Calculated properties

At the r2SCAN+rVV10 level, CsCl-type BaTe shows a conduction-band density-of-states effective mass of 0.74 m₀, a conduction band effective density of states N_c at 300 K of 1.6e+19 cm^-3, an energy of the next conduction band above the lowest one of 0.00 eV, a valence-band hole effective mass of 0.33 m₀, a hole DOS mass m_dh of 0.90 m₀ and an effective density of states in the valence band at 300 K of 2.1e+19 cm^-3. At the r2SCAN+rVV10 level, RhTe₆Br₃ in R3̄c shows a conduction-band density-of-states effective mass of 1.2 m₀, a conduction band effective density of states N_c at 300 K of 3.1e+19 cm^-3, an energy of the next conduction band above the lowest one of 0.00 eV, a valence-band hole effective mass of 0.92 m₀, a hole DOS mass m_dh of 1.5 m₀ and an effective density of states in the valence band at 300 K of 4.4e+19 cm^-3. According to r2SCAN+rVV10, BaGdAgSeS2 in Cmcm has a conduction-band density-of-states effective mass of 1.0 m₀, a conduction band effective density of states N_c at 300 K of 2.5e+19 cm^-3, a spacing of the two lowest conduction bands in the spin channel of the CBM of 0.21 eV, a valence-band hole effective mass of 0.90 m₀, a hole DOS mass m_dh of 1.1 m₀ and an effective density of states in the valence band at 300 K of 2.8e+19 cm^-3. According to r2SCAN meta-GGA, SrZrSi3O9 in P-6c2 has a conduction-band density-of-states effective mass of 0.85 m₀, a conduction band effective density of states N_c at 300 K of 2e+19 cm^-3, an energy of the next conduction band above the lowest one of 0.25 eV, a valence-band hole effective mass of 3.2 m₀, a hole DOS mass m_dh of 7.2 m₀ and an effective density of states in the valence band at 300 K of 4.8e+20 cm^-3. According to r2SCAN meta-GGA, CuZnF₅ in C2/c has a conduction-band density-of-states effective mass of 4.6 m₀, a conduction band effective density of states N_c at 300 K of 2.5e+20 cm^-3, a spacing of the two lowest conduction bands in the spin channel of the CBM of 0.03 eV, a valence-band hole effective mass of 2.2 m₀, a hole DOS mass m_dh of 4.7 m₀ and an effective density of states in the valence band at 300 K of 2.6e+20 cm^-3. According to r2SCAN+rVV10, NaInGeS₄ in Cmcm has a conduction-band density-of-states effective mass of 0.31 m₀, a conduction band effective density of states N_c at 300 K of 4.4e+18 cm^-3, an energy of the next conduction band above the lowest one of 0.33 eV, a valence-band hole effective mass of 1.7 m₀, a hole DOS mass m_dh of 2.4 m₀ and an effective density of states in the valence band at 300 K of 9.2e+19 cm^-3. At the r2SCAN+rVV10 level, Cd₅PoS₄ in I4̄m2 shows a conduction-band density-of-states effective mass of 0.086 m₀, a conduction band effective density of states N_c at 300 K of 6.3e+17 cm^-3, an energy of the next conduction band above the lowest one of 1.84 eV, a valence-band hole effective mass of 0.46 m₀, a hole DOS mass m_dh of 2.9 m₀ and an effective density of states in the valence band at 300 K of 1.2e+20 cm^-3. According to r2SCAN+U, ZnCoTe₃O₈ in C2 has a conduction-band density-of-states effective mass of 4.9 m₀, a conduction band effective density of states N_c at 300 K of 2.8e+20 cm^-3, a spacing of the two lowest conduction bands in the spin channel of the CBM of 0.06 eV, a valence-band hole effective mass of 9.5 m₀, a hole DOS mass m_dh of 6.5 m₀ and an effective density of states in the valence band at 300 K of 4.1e+20 cm^-3. At the r2SCAN+rVV10 level, K₂CeSbSe₄ in P2/m shows a conduction-band density-of-states effective mass of 0.61 m₀, a conduction band effective density of states N_c at 300 K of 1.2e+19 cm^-3, a spacing of the two lowest conduction bands in the spin channel of the CBM of 0.50 eV, a hole DOS mass m_dh of 26 m₀, an effective density of states in the valence band at 300 K of 3.3e+21 cm^-3 and a splitting between the top valence band and the next same-spin band of 1.12 eV. According to r2SCAN meta-GGA, La₂HfO₅ in Pnma has a conduction-band density-of-states effective mass of 2.9 m₀, a conduction band effective density of states N_c at 300 K of 1.3e+20 cm^-3, an energy of the next conduction band above the lowest one of 0.00 eV, a valence-band hole effective mass of 4.5 m₀, a hole DOS mass m_dh of 9.5 m₀ and an effective density of states in the valence band at 300 K of 7.3e+20 cm^-3. According to r2SCAN meta-GGA, monoclinic CaGa₂O₄ has a conduction-band density-of-states effective mass of 0.38 m₀, a conduction band effective density of states N_c at 300 K of 5.9e+18 cm^-3, an energy of the next conduction band above the lowest one of 1.68 eV, a valence-band hole effective mass of 31 m₀, a hole DOS mass m_dh of 17 m₀ and an effective density of states in the valence band at 300 K of 1.7e+21 cm^-3. At the r2SCAN meta-GGA level, LaYIrO₆ in P3̄1c shows a conduction-band density-of-states effective mass of 1.4 m₀, a conduction band effective density of states N_c at 300 K of 4.1e+19 cm^-3, a spacing of the two lowest conduction bands in the spin channel of the CBM of 0.17 eV, a valence-band hole effective mass of 4.2 m₀, a hole DOS mass m_dh of 3.6 m₀ and an effective density of states in the valence band at 300 K of 1.7e+20 cm^-3. According to r2SCAN meta-GGA, LiLaZn₂H₈ in P3̄ has a conduction-band density-of-states effective mass of 2.8 m₀, a conduction band effective density of states N_c at 300 K of 1.2e+20 cm^-3, an energy of the next conduction band above the lowest one of 0.00 eV, a valence-band hole effective mass of 0.88 m₀, a hole DOS mass m_dh of 3.3 m₀ and an effective density of states in the valence band at 300 K of 1.5e+20 cm^-3. According to r2SCAN+U, Na2VSiO4(CO3) in P21/m has a conduction-band density-of-states effective mass of 7.5 m₀, a conduction band effective density of states N_c at 300 K of 5.2e+20 cm^-3, a spacing of the two lowest conduction bands in the spin channel of the CBM of 0.00 eV, an energy of the opposite-spin conduction band minimum above the CBM of 0.75 eV, a valence-band hole effective mass of 5.0 m₀ and a hole DOS mass m_dh of 4.0 m₀. According to r2SCAN meta-GGA, RbNa2AuO2 in Pnnm has a conduction-band density-of-states effective mass of 2.1 m₀, a conduction band effective density of states N_c at 300 K of 7.4e+19 cm^-3, an energy of the next conduction band above the lowest one of 0.00 eV, a valence-band hole effective mass of 14 m₀, a hole DOS mass m_dh of 23 m₀ and an effective density of states in the valence band at 300 K of 2.8e+21 cm^-3. At the r2SCAN meta-GGA level, PbS3O10 in Pbcn shows a conduction-band density-of-states effective mass of 3.0 m₀, a conduction band effective density of states N_c at 300 K of 1.3e+20 cm^-3, an energy of the next conduction band above the lowest one of 0.00 eV, a valence-band hole effective mass of 18 m₀, a hole DOS mass m_dh of 17 m₀ and an effective density of states in the valence band at 300 K of 1.8e+21 cm^-3. At the r2SCAN+U level, Fe₂CrO₄ in P4₁ shows a conduction-band density-of-states effective mass of 12 m₀, a conduction band effective density of states N_c at 300 K of 1.1e+21 cm^-3, a spacing of the two lowest conduction bands in the spin channel of the CBM of 0.00 eV, an energy of the opposite-spin conduction band minimum above the CBM of 1.05 eV, a valence-band hole effective mass of 32 m₀ and a hole DOS mass m_dh of 19 m₀. At the r2SCAN+rVV10 level, C₁₆H₂₂ORu in P1̄ shows a conduction-band density-of-states effective mass of 3.3 m₀, a conduction band effective density of states N_c at 300 K of 1.5e+20 cm^-3, an energy of the next conduction band above the lowest one of 0.13 eV, a valence-band hole effective mass of 10 m₀, a hole DOS mass m_dh of 7.7 m₀ and an effective density of states in the valence band at 300 K of 5.3e+20 cm^-3. According to r2SCAN+rVV10, KAgZrSe₃ in P2₁/m has a conduction-band density-of-states effective mass of 0.93 m₀, a conduction band effective density of states N_c at 300 K of 2.2e+19 cm^-3, an energy of the next conduction band above the lowest one of 0.18 eV, a valence-band hole effective mass of 0.70 m₀, a hole DOS mass m_dh of 1.1 m₀ and an effective density of states in the valence band at 300 K of 3.1e+19 cm^-3. According to r2SCAN+U, Mg₃FeO₄ in C2/m has a conduction-band density-of-states effective mass of 0.39 m₀, a conduction band effective density of states N_c at 300 K of 6.2e+18 cm^-3, a spacing of the two lowest conduction bands in the spin channel of the CBM of 0.15 eV, a valence-band hole effective mass of 20 m₀, a hole DOS mass m_dh of 16 m₀ and an effective density of states in the valence band at 300 K of 1.6e+21 cm^-3. According to r2SCAN+rVV10, Mn(SCN)₂·4H₂O in P2₁/c has a conduction-band density-of-states effective mass of 13 m₀, a conduction band effective density of states N_c at 300 K of 1.2e+21 cm^-3, a spacing of the two lowest conduction bands in the spin channel of the CBM of 0.00 eV, a valence-band hole effective mass of 49 m₀, a hole DOS mass m_dh of 15 m₀ and an effective density of states in the valence band at 300 K of 1.5e+21 cm^-3. According to r2SCAN+rVV10, Rb₂AcPuTe₄ in P2/m has a conduction-band density-of-states effective mass of 16 m₀, a conduction band effective density of states N_c at 300 K of 1.5e+21 cm^-3, a spacing of the two lowest conduction bands in the spin channel of the CBM of 0.01 eV, a valence-band hole effective mass of 4.2 m₀, a hole DOS mass m_dh of 3.1 m₀ and an effective density of states in the valence band at 300 K of 1.4e+20 cm^-3. According to r2SCAN+rVV10, C₂H₆N₄O in P2₁/c has a conduction-band density-of-states effective mass of 2.8 m₀, a conduction band effective density of states N_c at 300 K of 1.2e+20 cm^-3, an energy of the next conduction band above the lowest one of 0.08 eV, a valence-band hole effective mass of 4.0 m₀, a hole DOS mass m_dh of 5.6 m₀ and an effective density of states in the valence band at 300 K of 3.3e+20 cm^-3. At the r2SCAN meta-GGA level, B1 GaN shows a conduction-band density-of-states effective mass of 0.54 m₀, a conduction band effective density of states N_c at 300 K of 1e+19 cm^-3, a valence-band hole effective mass of 0.63 m₀, a hole DOS mass m_dh of 5.8 m₀, an effective density of states in the valence band at 300 K of 3.5e+20 cm^-3 and a splitting of the top two valence bands of 0.94 eV. In experiments on GaN (phase not stated), the hole mass is 0.6 m_e (4 K). According to r2SCAN meta-GGA, Cu₂BeGeS₄ in I4̄2m has a conduction-band density-of-states effective mass of 0.79 m₀, a conduction band effective density of states N_c at 300 K of 1.8e+19 cm^-3, an energy of the next conduction band above the lowest one of 1.13 eV, a valence-band hole effective mass of 0.74 m₀, a hole DOS mass m_dh of 1.5 m₀ and an effective density of states in the valence band at 300 K of 4.8e+19 cm^-3. At the r2SCAN meta-GGA level, RhSbO4 in P21/c shows a conduction-band density-of-states effective mass of 2.7 m₀, a conduction band effective density of states N_c at 300 K of 1.1e+20 cm^-3, an energy of the next conduction band above the lowest one of 0.40 eV, a valence-band hole effective mass of 3.2 m₀, a hole DOS mass m_dh of 5.7 m₀ and an effective density of states in the valence band at 300 K of 3.4e+20 cm^-3. According to r2SCAN+rVV10, Rb4TlCl5 in I4/m has a conduction-band density-of-states effective mass of 5.6 m₀, a conduction band effective density of states N_c at 300 K of 3.3e+20 cm^-3, an energy of the next conduction band above the lowest one of 0.39 eV, a valence-band hole effective mass of 1.3 m₀, a hole DOS mass m_dh of 5.7 m₀ and an effective density of states in the valence band at 300 K of 3.4e+20 cm^-3. At the r2SCAN+rVV10 level, Sr₂AgUS₅ in Cmc2₁ shows a conduction-band density-of-states effective mass of 7.5 m₀, a conduction band effective density of states N_c at 300 K of 5.2e+20 cm^-3, a spacing of the two lowest conduction bands in the spin channel of the CBM of 0.00 eV, a valence-band hole effective mass of 2.5 m₀, a hole DOS mass m_dh of 4.8 m₀ and an effective density of states in the valence band at 300 K of 2.6e+20 cm^-3. According to r2SCAN+rVV10, TlIn₄Cl₅ in I4/m has a conduction-band density-of-states effective mass of 0.81 m₀, a conduction band effective density of states N_c at 300 K of 1.8e+19 cm^-3, an energy of the next conduction band above the lowest one of 0.81 eV, a valence-band hole effective mass of 0.39 m₀, a hole DOS mass m_dh of 0.97 m₀ and an effective density of states in the valence band at 300 K of 2.4e+19 cm^-3. At the r2SCAN meta-GGA level, AlRhSe₃ in Pnma shows a conduction-band density-of-states effective mass of 1.8 m₀, a conduction band effective density of states N_c at 300 K of 6e+19 cm^-3, an energy of the next conduction band above the lowest one of 0.00 eV, a valence-band hole effective mass of 1.6 m₀, a hole DOS mass m_dh of 2.3 m₀ and an effective density of states in the valence band at 300 K of 8.5e+19 cm^-3. According to r2SCAN+U+rVV10, CrI3 in R-3 has a conduction-band density-of-states effective mass of 5.8 m₀, a conduction band effective density of states N_c at 300 K of 3.5e+20 cm^-3, a spacing of the two lowest conduction bands in the spin channel of the CBM of 0.00 eV, an energy of the opposite-spin conduction band minimum above the CBM of 1.65 eV, a valence-band hole effective mass of 1.5 m₀ and a hole DOS mass m_dh of 2.0 m₀. According to r2SCAN meta-GGA, Sr2SnS5 in P21212 has a conduction-band density-of-states effective mass of 0.40 m₀, a conduction band effective density of states N_c at 300 K of 6.4e+18 cm^-3, an energy of the next conduction band above the lowest one of 0.27 eV, a valence-band hole effective mass of 3.9 m₀, a hole DOS mass m_dh of 4.0 m₀ and an effective density of states in the valence band at 300 K of 2e+20 cm^-3.